rhombohedral O12Y6Zr [R-3, #148] / r2SCAN meta-GGA / Bader volume averaged over Y sites: 12.4 Å^3 / Bader volume averaged over Zr sites: 10.3 Å^3 / Bader volume averaged over O sites: 14.8 Å^3
rhombohedral BiK4La3O8 [R-3m, #166] / r2SCAN meta-GGA / Bader volume averaged over K sites: 19.7 Å^3 / Bader volume averaged over La sites: 19.2 Å^3 / Bader volume averaged over Bi sites: 19.7 Å^3 / Bader volume averaged over O sites: 17.0 Å^3
cubic CoFeNi4S8 [F-43m, #216] / r2SCAN meta-GGA / Bader volume averaged over Ni sites: 9.5 Å^3 / Bader volume averaged over Co sites: 12.4 Å^3 / Bader volume averaged over Fe sites: 12.0 Å^3 / Bader volume averaged over S sites: 19.6 Å^3
monoclinic GeNbTe6 [C2/m, #12] / r2SCAN+rVV10 / Bader volume averaged over Ge sites: 18.5 Å^3 / Bader volume averaged over Nb sites: 14.9 Å^3 / Bader volume averaged over Te sites: 33.4 Å^3
tetragonal Cl4EuFr2 [I4/mmm, #139] / r2SCAN+rVV10 / Bader volume averaged over Fr sites: 45.3 Å^3 / Bader volume averaged over Eu sites: 19.3 Å^3 / Bader volume averaged over Cl sites: 36.5 Å^3
orthorhombic IrNb14Pd [Cmmm, #65] / r2SCAN meta-GGA / Bader volume averaged over Nb sites: 17.0 Å^3 / Bader volume averaged over Ir sites: 22.7 Å^3 / Bader volume averaged over Pd sites: 19.5 Å^3
Sc4Mo2In3C3 [C2/c] / r2SCAN meta-GGA / Bader volume averaged over Sc sites: 10.7 Å^3 / Bader volume averaged over Mo sites: 16.6 Å^3 / Bader volume averaged over In sites: 27.5 Å^3 / Bader volume averaged over C sites: 13.8 Å^3
monoclinic Cl4Ga [C2/m, #12] / r2SCAN+rVV10 / Bader volume averaged over Ga sites: 10.9 Å^3 / Bader volume averaged over Cl sites: 31.5 Å^3
Sc2Hf3Fe2 [C2/m] / r2SCAN meta-GGA / Bader volume averaged over Sc sites: 13.0 Å^3 / Bader volume averaged over Hf sites: 20.7 Å^3 / Bader volume averaged over Fe sites: 23.4 Å^3
K2NiBr2Cl2 [Fmmm] / r2SCAN+U+rVV10 / Bader volume averaged over K sites: 20.9 Å^3 / Bader volume averaged over Ni sites: 16.2 Å^3 / Bader volume averaged over Br sites: 40.7 Å^3 / Bader volume averaged over Cl sites: 32.5 Å^3
Cs2PtI2Br4 [I4/mmm] / r2SCAN+rVV10 / Bader volume averaged over Cs sites: 37.0 Å^3 / Bader volume averaged over Pt sites: 16.9 Å^3 / Bader volume averaged over I sites: 43.7 Å^3 / Bader volume averaged over Br sites: 35.3 Å^3
tetragonal Ca7Mg [I4/mmm, #139] / r2SCAN meta-GGA / Bader volume averaged over Ca sites: 35.6 Å^3 / Bader volume averaged over Mg sites: 69.5 Å^3
hexagonal B3GeTa4 [P6_3/mmc, #194] / r2SCAN meta-GGA / Bader volume averaged over Ta sites: 12.9 Å^3 / Bader volume averaged over Ge sites: 19.4 Å^3 / Bader volume averaged over B sites: 12.0 Å^3
orthorhombic Mo4NbW3 [Pmmm, #47] / r2SCAN meta-GGA / Bader volume averaged over Nb sites: 14.1 Å^3 / Bader volume averaged over W sites: 16.9 Å^3 / Bader volume averaged over Mo sites: 15.8 Å^3
tetragonal ordered LaRh2Sb0.5As1.5 [P-4m2, #115] / r2SCAN meta-GGA / Bader volume averaged over La sites: 21.1 Å^3 / Bader volume averaged over Rh sites: 19.1 Å^3 / Bader volume averaged over Sb sites: 19.9 Å^3 / Bader volume averaged over As sites: 18.6 Å^3
orthorhombic lithium titanium oxyphosphate [Pnma, #62] / r2SCAN meta-GGA / Bader volume averaged over Li sites: 3.1 Å^3 / Bader volume averaged over Ti sites: 7.0 Å^3 / Bader volume averaged over P sites: 2.7 Å^3 / Bader volume averaged over O sites: 14.5 Å^3
tetragonal BiFe2Zr5 [I4/mcm, #140] / r2SCAN meta-GGA / Bader volume averaged over Zr sites: 17.9 Å^3 / Bader volume averaged over Fe sites: 21.6 Å^3 / Bader volume averaged over Bi sites: 33.8 Å^3
tetragonal Pd6TlV [P4/mmm, #123] / r2SCAN meta-GGA / Bader volume averaged over V sites: 10.1 Å^3 / Bader volume averaged over Pd sites: 16.1 Å^3 / Bader volume averaged over Tl sites: 17.3 Å^3
hexagonal AlEu3S7V [P6_3, #173] / r2SCAN meta-GGA / Bader volume averaged over Eu sites: 18.6 Å^3 / Bader volume averaged over Al sites: 4.9 Å^3 / Bader volume averaged over V sites: 9.5 Å^3 / Bader volume averaged over S sites: 28.4 Å^3
rhombohedral Na2O6PbU [R3, #146] / r2SCAN meta-GGA / Bader volume averaged over Na sites: 8.6 Å^3 / Bader volume averaged over Pb sites: 13.9 Å^3 / Bader volume averaged over U sites: 14.2 Å^3 / Bader volume averaged over O sites: 15.4 Å^3
tetragonal InLi2Te4Tl [I-4, #82] / r2SCAN+rVV10 / Bader volume averaged over Li sites: 4.0 Å^3 / Bader volume averaged over Tl sites: 29.8 Å^3 / Bader volume averaged over In sites: 24.6 Å^3 / Bader volume averaged over Te sites: 50.8 Å^3
Pt2Cu3Zn4 [C2/m] / r2SCAN meta-GGA / Bader volume averaged over Pt sites: 19.3 Å^3 / Bader volume averaged over Cu sites: 11.8 Å^3 / Bader volume averaged over Zn sites: 11.2 Å^3
cubic Ag3MnSe4Tl [P-43m, #215] / r2SCAN+rVV10 / Bader volume averaged over Tl sites: 33.4 Å^3 / Bader volume averaged over Ag sites: 23.7 Å^3 / Bader volume averaged over Mn sites: 12.6 Å^3 / Bader volume averaged over Se sites: 31.6 Å^3
LaIn3 [P63/mmc] / r2SCAN meta-GGA / Bader volume averaged over La sites: 24.2 Å^3 / Bader volume averaged over In sites: 27.9 Å^3